{"formula": "uranium iridium silicide (UIr2Si2)", "sg": "P4/nmm, No. 129", "xc": "HSE06", "remark": "not the ground state", "net magnetic moment per formula unit [μB]": 2.3}
{"formula": "cesium potassium chloride (CsKCl2)", "sg": "R-3m, No. 166", "xc": "PBE", "total magnetic moment per formula unit [μB]": 0.00}
{"formula": "iridium platinum boride (IrPt2B2)", "sg": "P6_3/mmc, No. 194", "xc": "LDA", "total magnetic moment [μB per formula unit]": 0.00}
{"formula": "sodium magnesium niobium oxide (Na3MgNbO5)", "sg": "P2/c, No. 13", "xc": "r2SCAN", "net moment [μB per formula unit]": 0.00}
{"formula": "lanthanum cobalt tin oxide (La2CoSnO6)", "sg": "Fm-3m, No. 225", "xc": "PBEsol", "remark": "another spin order may be lower", "total magnetic moment [μB/formula unit]": 2.98}
{"formula": "intermetallic RuMnPtNi", "sg": "Pmmm, No. 47", "xc": "PBE", "remark": "another spin order may be lower", "total magnetic moment [μB/formula unit]": 2.83}
{"formula": "AlVAs2I2", "sg": "Cm, No. 8", "xc": "LDA", "total magnetic moment per formula unit [μB]": 0.00}
{"formula": "perovskite CdSnO3", "xc": "r2SCAN", "magnetic moment [μB per formula unit]": 0.00}
{"formula": "intermetallic LiMg2Ga", "sg": "Fm-3m, No. 225", "xc": "r2SCAN", "net moment per formula unit [μB]": 0.00}
{"formula": "gallium sulfide (GaS)", "sg": "Pnnm, No. 58", "xc": "r2SCAN", "magnetic moment [μB per formula unit]": 0.00}
{"formula": "MnCo3NiAl5", "sg": "R3m", "xc": "r2SCAN", "total spin moment [μB per formula unit]": 5.81}
{"formula": "Ir3Fe4", "sg": "I4/mmm", "xc": "r2SCAN", "remark": "another spin order may be lower", "magnetic moment [μB/formula unit]": 13.64}
{"formula": "CrMoCN", "sg": "R3m, No. 160", "xc": "AM05", "remark": "other calculations of this phase find no net moment", "total spin moment [μB per formula unit]": 1.26}
{"formula": "niobium copper germanide (Nb6CuGe)", "sg": "Pm-3, No. 200", "xc": "r2SCAN", "magnetic moment [μB/formula unit]": 0.00}
{"formula": "intermetallic FeIr2Al3", "sg": "P4/mmm, No. 123", "xc": "optB88-vdW", "total spin moment [μB per formula unit]": 0.00}
{"formula": "intermetallic Sc2Mn3Be", "sg": "Pmma, No. 51", "xc": "r2SCAN", "magnetic moment [μB/formula unit]": 0.00}
{"formula": "mercury iron oxide (HgFe2O4)", "sg": "I4_1/amd, No. 141", "xc": "r2SCAN", "magnetic moment [μB/formula unit]": 0.00}
{"formula": "magnesium cobalt oxide (MgCoO2)", "sg": "P2_1/m, No. 11", "xc": "r2SCAN", "total magnetic moment per formula unit [μB]": 0.00}
{"formula": "intermetallic RuNi2Ga", "sg": "Fm-3m, No. 225", "xc": "LAK", "remark": "another spin order may be lower", "net magnetic moment [μB/formula unit]": 2.72}
{"formula": "cesium potassium palladium carbide (CsKPdC2)", "sg": "P3m1, No. 156", "xc": "r2SCAN", "total spin moment [μB per formula unit]": 0.00}
{"formula": "strontium vanadium iodide (SrVI4)", "sg": "P2/m, No. 10", "xc": "rev-vdW-DF2", "remark": "another spin order may be lower", "magnetic moment [μB per formula unit]": 3.0}
{"formula": "niobium boride (Nb5B3)", "sg": "Cmmm, No. 65", "xc": "r2SCAN", "net moment per formula unit [μB]": 0.00}
{"formula": "Ru3Ir", "sg": "P63/mmc", "xc": "r2SCAN", "magnetic moment per formula unit [μB]": 0.00}
{"formula": "intermetallic CaPtZn2", "sg": "Cmcm, No. 63", "xc": "r2SCAN", "magnetic moment per formula unit [μB]": 0.00}
{"formula": "Na2GeTeO6", "sg": "P-31c, No. 163", "xc": "HSE06+D3", "magnetic moment per formula unit [μB]": 0.00}
{"formula": "K3Mg3Co5Ir4O24", "sg": "P312", "xc": "r2SCAN+rVV10", "remark": "the magnetic order is undecided", "net moment [μB per formula unit]": 12.00}
{"formula": "barium aluminum silicide (Ba2AlSi)", "sg": "P2_1/m, No. 11", "xc": "r2SCAN", "magnetic moment [μB per formula unit]": 0.78}
{"formula": "LiMn3O6", "sg": "C2/m", "xc": "LDA+U", "remark": "other calculations of this phase find no net moment", "magnetic moment per formula unit [μB]": 10.0}
{"formula": "molybdite (MoO3)", "xc": "r2SCAN", "magnetic moment [μB per formula unit]": 0.00}
{"formula": "spinel V3O4", "xc": "AM05", "remark": "other calculations of this phase find no net moment", "magnetic moment [μB per formula unit]": 4.19}
{"formula": "tin iron tungsten oxide (Sn2FeWO6)", "sg": "C2/m, No. 12", "xc": "r2SCAN", "magnetic moment per formula unit [μB]": 0.00}
{"formula": "strontium yttrium silicide (Sr3Y2Si3)", "sg": "P4/mbm, No. 127", "xc": "r2SCAN", "remark": "the magnetic order is undecided", "net magnetic moment [μB/formula unit]": 1.0}